DFT results

Within DFT (r2SCAN), YRuGa2 in Pnma, orthorhombic is found to have an E_hull of 5 meV atom⁻¹, a cohesive energy of the solid of 4.66 eV atom⁻¹, a total density of states (TDOS) at EF of 0.34 per eV per atom, an unenhanced Sommerfeld coefficient γ of 3.16 mJ/(mol K²) and a mass density of 7.39 g/cm3. Within DFT (r2SCAN), LaSc2Mg in P4mm, tetragonal is found to have an E_hull of 72 meV atom⁻¹, a cohesive energy of the solid of 3.41 eV atom⁻¹, a total density of states (TDOS) at EF of 0.85 per eV per atom, an unenhanced Sommerfeld coefficient γ of 8.00 mJ/(mol K²) and a mass density of 3.79 g/cm3. Within DFT (r2SCAN), LaTiMnGe2 in I-4m2, tetragonal is found to have an E_hull of 32 meV atom⁻¹, a cohesive energy of the solid of 4.63 eV atom⁻¹, a total density of states (TDOS) at EF of 0.35 per eV per atom, an unenhanced Sommerfeld coefficient γ of 4.10 mJ/(mol K²) and a mass density of 6.35 g/cm3. amorphous hafnium lanthanum yttrium titanium oxide (Hf0.35La0.25Y0.25Ti0.15O1.75) was studied in r²SCAN+rVV10 (remark: a learned potential made the glass), where its phonon entropy Sph (T = 300 K) equals 2.59 k_B per atom and its zero-point energy (ZPE) equals 62.4 meV atom⁻¹. Within DFT (r2SCAN), NbO-type WN is found to have an entropy of lattice vibrations at 50 K of 3.0 J/(mol K), an entropy of lattice vibrations at 100 K of 12.2 J/(mol K), an entropy of lattice vibrations at 200 K of 29.0 J/(mol K), an entropy of lattice vibrations at 298 K of 42.4 J/(mol K), an entropy of lattice vibrations at 600 K of 72.0 J/(mol K) and an entropy of lattice vibrations at 1000 K of 96.0 J/(mol K). Within DFT (r2SCAN), Pu2Rh3Ga in R-3m is found to have an E_hull of 0.0 meV atom⁻¹, a cohesive energy of the solid of 5.07 eV atom⁻¹, a total density of states (TDOS) at EF of 0.75 per eV per atom, an unenhanced Sommerfeld coefficient γ of 10.56 mJ/(mol K²), a mass density of 13.45 g/cm3 and a formation energy E_f calculated with spin–orbit coupling (SOC) of -0.812 eV atom⁻¹. NbGe in P2_13, cubic was studied in DFT (r2SCAN), where its heat capacity Cv at 50 K equals 11.6 J/(mol K), its heat capacity Cv at 100 K equals 30.0 J/(mol K), its heat capacity Cv at 200 K equals 43.2 J/(mol K), its heat capacity Cv at 298 K equals 46.6 J/(mol K), its heat capacity Cv at 600 K equals 49.0 J/(mol K) and its heat capacity Cv at 1000 K equals 49.6 J/(mol K). Within r²SCAN with the coupling to phonons, C40 NbSi2 in P6222 is found to have a linear specific heat coefficient γel (r2SCAN, incl. any SOC correction) of 3.15 mJ/(mol K²). As measured, NbSi2 (P6222) has a Sommerfeld coefficient of 3.45 mJ/(mol K²) (low-temperature specific heat). Within PBEsol+DMFT, Ni7Pb in Fm-3m, cubic is found to have a γ of 91.28 mJ/(mol K²). MgPtIn in P-62m, hexagonal was studied in DFT (r2SCAN), where its E_hull equals 42 meV atom⁻¹, its cohesive energy of the solid equals 3.92 eV atom⁻¹, its total density of states (TDOS) at EF equals 0.32 per eV per atom, its unenhanced Sommerfeld coefficient γ equals 2.25 mJ/(mol K²), its mass density equals 9.72 g/cm3 and its formation energy E_f calculated with spin–orbit coupling (SOC) equals -0.627 eV atom⁻¹. Within PBEsol+DMFT, WRuAg2 in Cmcm, orthorhombic is found to have a γ of 5.968 mJ/(mol K²). SrZn2O3 in Cmc2_1, orthorhombic was studied in r²SCAN, quasi-harmonic to first order, at constant pressure, with the electrons' part, if any, where its heat capacity at constant pressure at 300 K (r2SCAN) equals 125.4 J/(mol K). Ag2Pd3O8 in C2/m, monoclinic was studied in DFT (r2SCAN), where its E_hull equals 63 meV atom⁻¹, its cohesive energy of the solid equals 3.48 eV atom⁻¹, its total density of states (TDOS) at EF equals 0.38 per eV per atom, its unenhanced Sommerfeld coefficient γ equals 11.6 mJ/(mol K²) and its mass density equals 6.81 g/cm3. NaCl-type MgTe (element: Te) was studied in r²SCAN+rVV10, harmonic, at constant volume, where its harmonic vibrational heat capacity at 298 K calculated with r2SCAN equals 48.0 J/(mol K). Within DFT (r2SCAN), Sr2Au4InGa3 in P-4m2, tetragonal is found to have an E_hull of 6 meV atom⁻¹, a cohesive energy of the solid of 3.45 eV atom⁻¹, a total density of states (TDOS) at EF of 0.41 per eV per atom, an unenhanced Sommerfeld coefficient γ of 9.7 mJ/(mol K²), a mass density of 9.63 g/cm3 and a formation energy E_f calculated with spin–orbit coupling (SOC) of -0.651 eV atom⁻¹. Within PBEsol+DMFT, HfTiWAl2Ga in Cm, monoclinic ((1+1) SL) is found to have a γ of 9.918 mJ/(mol K²). PtZnGa in P4/nmm, tetragonal was studied in DFT (r2SCAN), where its E_hull equals 44 meV atom⁻¹, its cohesive energy of the solid equals 3.86 eV atom⁻¹, its total density of states (TDOS) at EF equals 0.37 per eV per atom, its unenhanced Sommerfeld coefficient γ equals 2.64 mJ/(mol K²), its mass density equals 10.58 g/cm3 and its formation energy E_f calculated with spin–orbit coupling (SOC) equals -0.508 eV atom⁻¹. Within DFT (r2SCAN), DyNiSn in P-62m, hexagonal (remark: 4f levels left out) is found to have an E_hull of 11 meV atom⁻¹, a total density of states (TDOS) at EF of 0.35 per eV per atom, an unenhanced Sommerfeld coefficient γ of 2.43 mJ/(mol K²), a mass density of 9.58 g/cm3 and a formation energy E_f calculated with spin–orbit coupling (SOC) of -0.702 eV atom⁻¹. Sr2AgGa3Ge4 in P-4m2, tetragonal was studied in DFT (r2SCAN), where its E_hull equals 64 meV atom⁻¹, its cohesive energy of the solid equals 3.40 eV atom⁻¹, its total density of states (TDOS) at EF equals 0.29 per eV per atom, its unenhanced Sommerfeld coefficient γ equals 6.8 mJ/(mol K²) and its mass density equals 5.99 g/cm3. Sn3As in Pmm2 was studied in r²SCAN+rVV10, where its E_hull equals 84 meV atom⁻¹, its cohesive energy of the solid equals 3.33 eV atom⁻¹, its total density of states (TDOS) at EF equals 0.39 per eV per atom, its unenhanced Sommerfeld coefficient γ equals 3.68 mJ/(mol K²), its mass density equals 6.77 g/cm3 and its formation energy E_f calculated with spin–orbit coupling (SOC) equals 0.036 eV atom⁻¹. NaCo(SO4)F·2H2O in P2_1/m, monoclinic was studied in r²SCAN+U, where its heat capacity Cv at 50 K equals 41 J/(mol K), its heat capacity Cv at 100 K equals 95 J/(mol K), its heat capacity Cv at 200 K equals 165 J/(mol K), its heat capacity Cv at 298 K equals 209 J/(mol K), its heat capacity Cv at 600 K equals 270 J/(mol K) and its heat capacity Cv at 1000 K equals 301 J/(mol K). Mg6RhPd in I4/mmm, tetragonal was studied in DFT (r2SCAN), where its E_hull equals 36 meV atom⁻¹, its cohesive energy of the solid equals 2.82 eV atom⁻¹, its total density of states (TDOS) at EF equals 0.34 per eV per atom, its unenhanced Sommerfeld coefficient γ equals 6.40 mJ/(mol K²) and its mass density equals 3.95 g/cm3. Within DFT (r2SCAN), Nb4Co2N in Fd-3m is found to have a heat capacity Cv at 50 K of 30.1 J/(mol K), a heat capacity Cv at 100 K of 88.9 J/(mol K), a heat capacity Cv at 200 K of 137.2 J/(mol K), a heat capacity Cv at 298 K of 154.7 J/(mol K), a heat capacity Cv at 600 K of 168.7 J/(mol K) and a heat capacity Cv at 1000 K of 172.2 J/(mol K). Within PBEsol+DMFT, a (100)-oriented GdNi4As2 surface in P4_2/mnm, tetragonal (3.6 Å thick layer) is found to have a γ of 34.006 mJ/(mol K²).